{"compound": "layered perovskite NaLaTiO4", "method": "DFT (r2SCAN)", "maximum phonon wavenumber [cm^-1]": 921, "zone-center wavenumber νLO of the highest longitudinal mode [cm^-1]": 921, "arithmetic mean of the phonon frequencies [cm^-1]": 310, "equivalent Debye temperature for the first phonon frequency moment [K]": 595, "maximum phonon gap [cm^-1]": 46, "energy of zero-point lattice vibrations [meV per atom]": 57.7}
{"compound": "monoclinic WTeSe", "space_group": "C2/m", "method": "r2SCAN+rVV10", "maximum phonon wavenumber [cm^-1]": 298, "arithmetic mean of the phonon frequencies [cm^-1]": 157, "equivalent Debye temperature for the first phonon frequency moment [K]": 301, "maximum phonon gap [cm^-1]": 15, "energy of zero-point lattice vibrations [meV per atom]": 29.2, "mass-specific isochoric heat capacity at 298 K [J/g·K]": 0.181}
{"compound": "orthorhombic Ag3TaS4", "space_group": "Pmn21", "method": "DFT (r2SCAN)", "maximum phonon wavenumber [cm^-1]": 431, "zone-center wavenumber νLO of the highest longitudinal mode [cm^-1]": 431, "arithmetic mean of the phonon frequencies [cm^-1]": 168, "equivalent Debye temperature for the first phonon frequency moment [K]": 322, "maximum phonon gap [cm^-1]": 135, "energy of zero-point lattice vibrations [meV per atom]": 31.2}
{"compound": "trigonal RbAu3Se2", "space_group": "P-3m1", "method": "r2SCAN+rVV10", "maximum phonon wavenumber [cm^-1]": 250, "zone-center wavenumber νLO of the highest longitudinal mode [cm^-1]": 248, "arithmetic mean of the phonon frequencies [cm^-1]": 98, "equivalent Debye temperature for the first phonon frequency moment [K]": 187, "maximum phonon gap [cm^-1]": 78, "energy of zero-point lattice vibrations [meV per atom]": 18.2}
{"compound": "H-type lanthanum pyrosilicate", "method": "DFT (r2SCAN)", "maximum phonon wavenumber [cm^-1]": 1054, "zone-center wavenumber νLO of the highest longitudinal mode [cm^-1]": 1054, "arithmetic mean of the phonon frequencies [cm^-1]": 430, "equivalent Debye temperature for the first phonon frequency moment [K]": 824, "maximum phonon gap [cm^-1]": 131, "energy of zero-point lattice vibrations [meV per atom]": 79.9}
{"compound": "BaP4Te2", "space_group": "Pnma", "method": "r2SCAN+rVV10", "maximum phonon wavenumber [cm^-1]": 497, "arithmetic mean of the phonon frequencies [cm^-1]": 207, "equivalent Debye temperature for the first phonon frequency moment [K]": 398, "maximum phonon gap [cm^-1]": 92, "energy of zero-point lattice vibrations [meV per atom]": 38.6, "mass-specific isochoric heat capacity at 298 K [J/g·K]": 0.302}
{"compound": "Cr4O2SeS", "space_group": "Pm", "method": "DFT (r2SCAN)", "maximum phonon wavenumber [cm^-1]": 583, "zone-center wavenumber νLO of the highest longitudinal mode [cm^-1]": 583}
{"compound": "pyrochlore LHO", "method": "DFT (r2SCAN)", "maximum phonon wavenumber [cm^-1]": 760, "arithmetic mean of the phonon frequencies [cm^-1]": 308, "equivalent Debye temperature for the first phonon frequency moment [K]": 591, "maximum phonon gap [cm^-1]": 61, "energy of zero-point lattice vibrations [meV per atom]": 57.3, "mass-specific isochoric heat capacity at 298 K [J/g·K]": 0.297}
{"compound": "cubic Ba2YAuO6", "space_group": "Fm-3m", "method": "DFT (r2SCAN)", "maximum phonon wavenumber [cm^-1]": 751, "arithmetic mean of the phonon frequencies [cm^-1]": 293, "equivalent Debye temperature for the first phonon frequency moment [K]": 562, "maximum phonon gap [cm^-1]": 221, "energy of zero-point lattice vibrations [meV per atom]": 54.5, "mass-specific isochoric heat capacity at 298 K [J/g·K]": 0.312}
{"compound": "monoclinic sodium hexafluorovanadate(III)", "method": "r2SCAN+U", "maximum phonon wavenumber [cm^-1]": 605, "zone-center wavenumber νLO of the highest longitudinal mode [cm^-1]": 605, "arithmetic mean of the phonon frequencies [cm^-1]": 253, "equivalent Debye temperature for the first phonon frequency moment [K]": 486, "maximum phonon gap [cm^-1]": 47, "energy of zero-point lattice vibrations [meV per atom]": 47.1}
{"compound": "monoclinic Cu2Ge2AsP3", "space_group": "C2", "method": "DFT (r2SCAN)", "maximum phonon wavenumber [cm^-1]": 359, "arithmetic mean of the phonon frequencies [cm^-1]": 215, "equivalent Debye temperature for the first phonon frequency moment [K]": 413, "maximum phonon gap [cm^-1]": 65, "energy of zero-point lattice vibrations [meV per atom]": 40.1, "mass-specific isochoric heat capacity at 298 K [J/g·K]": 0.408}
{"compound": "orthorhombic MnAl6", "method": "DFT (r2SCAN)", "maximum phonon wavenumber [cm^-1]": 450, "arithmetic mean of the phonon frequencies [cm^-1]": 249, "equivalent Debye temperature for the first phonon frequency moment [K]": 478, "maximum phonon gap [cm^-1]": 20, "energy of zero-point lattice vibrations [meV per atom]": 46.3, "mass-specific isochoric heat capacity at 298 K [J/g·K]": 0.707}
{"compound": "Nd2SnS5", "space_group": "Pbam", "method": "DFT (r2SCAN)", "remark": "may be too low, without LO-TO splitting", "maximum phonon wavenumber [cm^-1]": 343}
{"compound": "monoclinic scandium orthovanadate", "space_group": "P2/c", "method": "DFT (r2SCAN)", "maximum phonon wavenumber [cm^-1]": 924, "zone-center wavenumber νLO of the highest longitudinal mode [cm^-1]": 913, "arithmetic mean of the phonon frequencies [cm^-1]": 401, "equivalent Debye temperature for the first phonon frequency moment [K]": 769, "maximum phonon gap [cm^-1]": 0, "energy of zero-point lattice vibrations [meV per atom]": 74.5}
{"compound": "cubic MgTiIr2", "space_group": "Fm-3m", "method": "DFT (r2SCAN)", "remark": "may be too low, without LO-TO splitting", "maximum phonon wavenumber [cm^-1]": 414}
{"compound": "tetragonal Nb2FePtSn2", "space_group": "I-42d", "method": "DFT (r2SCAN)", "maximum phonon wavenumber [cm^-1]": 312, "zone-center wavenumber νLO of the highest longitudinal mode [cm^-1]": 312, "arithmetic mean of the phonon frequencies [cm^-1]": 178, "equivalent Debye temperature for the first phonon frequency moment [K]": 341, "maximum phonon gap [cm^-1]": 0, "energy of zero-point lattice vibrations [meV per atom]": 33.0}